Calculated properties

r2SCAN run on CuYZr2 (Immm, no. 71) finished: average QTAIM atomic volume of Y = 17.4 Å3, average QTAIM atomic volume of Zr = 24.1 Å3, average QTAIM atomic volume of Cu = 23.4 Å3
r2SCAN run on Gd2GaGe (Amm2) finished: average QTAIM atomic volume of Gd = 20.5 Å3, average QTAIM atomic volume of Ga = 25.9 Å3, average QTAIM atomic volume of Ge = 28.5 Å3
r2SCAN run on GaLaO2S (P4mm, no. 99) finished: average QTAIM atomic volume of La = 18.8 Å3, average QTAIM atomic volume of Ga = 9.3 Å3, average QTAIM atomic volume of O = 13.8 Å3, average QTAIM atomic volume of S = 28.7 Å3
r2SCAN run on OPdSc2Y (P4/mmm, no. 123) finished: average QTAIM atomic volume of Y = 15.7 Å3, average QTAIM atomic volume of Sc = 12.6 Å3, average QTAIM atomic volume of Pd = 36.3 Å3, average QTAIM atomic volume of O = 11.9 Å3
r2SCAN+rVV10 run on La4SbSe2Si (P2/m, no. 10) finished: average QTAIM atomic volume of La = 23.9 Å3, average QTAIM atomic volume of Si = 37.2 Å3, average QTAIM atomic volume of Sb = 41.6 Å3, average QTAIM atomic volume of Se = 35.1 Å3
r2SCAN+rVV10 run on Tl3NpSb2Te6 (C2/m) finished: average QTAIM atomic volume of Tl = 31.9 Å3, average QTAIM atomic volume of Np = 24.2 Å3, average QTAIM atomic volume of Sb = 25.6 Å3, average QTAIM atomic volume of Te = 40.0 Å3
r2SCAN+U+rVV10 run on AgBr6CuTl2 (P2_1/c, no. 14) finished: average QTAIM atomic volume of Tl = 31.3 Å3, average QTAIM atomic volume of Ag = 16.9 Å3, average QTAIM atomic volume of Cu = 11.7 Å3, average QTAIM atomic volume of Br = 31.4 Å3
r2SCAN run on B4Ca2Ni2Rh3 (Fmmm, no. 69) finished: average QTAIM atomic volume of Ca = 12.9 Å3, average QTAIM atomic volume of Ni = 12.9 Å3, average QTAIM atomic volume of Rh = 18.1 Å3, average QTAIM atomic volume of B = 9.3 Å3
r2SCAN run on Ag4AlLa (Cmmm, no. 65) finished: average QTAIM atomic volume of La = 23.6 Å3, average QTAIM atomic volume of Ag = 21.5 Å3, average QTAIM atomic volume of Al = 14.1 Å3
r2SCAN run on Ca4GaRu (C2/c, no. 15) finished: average QTAIM atomic volume of Ca = 17.3 Å3, average QTAIM atomic volume of Ru = 36.5 Å3, average QTAIM atomic volume of Ga = 57.5 Å3
r2SCAN run on F5IrK (C2/c, no. 15) finished: average QTAIM atomic volume of K = 19.4 Å3, average QTAIM atomic volume of Ir = 12.4 Å3, average QTAIM atomic volume of F = 14.9 Å3
r2SCAN run on F6K3Zn (P2_1/c, no. 14) finished: average QTAIM atomic volume of K = 19.3 Å3, average QTAIM atomic volume of Zn = 7.3 Å3, average QTAIM atomic volume of F = 16.2 Å3
r2SCAN run on AlMg3Pt4 (P4/mmm, no. 123) finished: average QTAIM atomic volume of Mg = 5.2 Å3, average QTAIM atomic volume of Pt = 25.4 Å3, average QTAIM atomic volume of Al = 4.6 Å3
r2SCAN run on CaGa2PdRh (I-4m2, no. 119) finished: average QTAIM atomic volume of Ca = 13.9 Å3, average QTAIM atomic volume of Rh = 21.5 Å3, average QTAIM atomic volume of Pd = 20.9 Å3, average QTAIM atomic volume of Ga = 17.6 Å3
r2SCAN run on Hf6CoTe2 (P-62m) finished: average QTAIM atomic volume of Hf = 17.6 Å3, average QTAIM atomic volume of Co = 19.9 Å3, average QTAIM atomic volume of Te = 28.6 Å3
r2SCAN run on Mg4SnZn3 (P4/mmm, no. 123) finished: average QTAIM atomic volume of Mg = 6.9 Å3, average QTAIM atomic volume of Zn = 28.5 Å3, average QTAIM atomic volume of Sn = 38.1 Å3
r2SCAN run on Pt4S3Se (P-4m2, no. 115) finished: average QTAIM atomic volume of Pt = 21.1 Å3, average QTAIM atomic volume of Se = 19.4 Å3, average QTAIM atomic volume of S = 17.0 Å3
r2SCAN run on AgF6PdZn (C2/c, no. 15) finished: average QTAIM atomic volume of Ag = 19.2 Å3, average QTAIM atomic volume of Zn = 8.8 Å3, average QTAIM atomic volume of Pd = 12.9 Å3, average QTAIM atomic volume of F = 14.2 Å3
r2SCAN run on SrGa2SnO6 (R-3) finished: average QTAIM atomic volume of Sr = 19.3 Å3, average QTAIM atomic volume of Ga = 7.3 Å3, average QTAIM atomic volume of Sn = 10.1 Å3, average QTAIM atomic volume of O = 15.5 Å3
r2SCAN run on Al3Ir2Rh (P4/mmm, no. 123) finished: average QTAIM atomic volume of Rh = 20.9 Å3, average QTAIM atomic volume of Ir = 23.0 Å3, average QTAIM atomic volume of Al = 4.4 Å3
r2SCAN run on InLa2Sn (Imma, no. 74) finished: average QTAIM atomic volume of La = 25.9 Å3, average QTAIM atomic volume of In = 32.6 Å3, average QTAIM atomic volume of Sn = 36.4 Å3
r2SCAN run on C3Hf2Nb (P-3m1, no. 164) finished: average QTAIM atomic volume of Hf = 10.9 Å3, average QTAIM atomic volume of Nb = 11.2 Å3, average QTAIM atomic volume of C = 13.1 Å3
r2SCAN run on Al2Si2Sr (P6_3/mmc, no. 194) finished: average QTAIM atomic volume of Sr = 20.1 Å3, average QTAIM atomic volume of Al = 8.8 Å3, average QTAIM atomic volume of Si = 37.7 Å3
r2SCAN run on B2GeRu5Zr2 (P4/mbm, no. 127) finished: average QTAIM atomic volume of Zr = 12.2 Å3, average QTAIM atomic volume of Ru = 15.9 Å3, average QTAIM atomic volume of Ge = 13.5 Å3, average QTAIM atomic volume of B = 7.7 Å3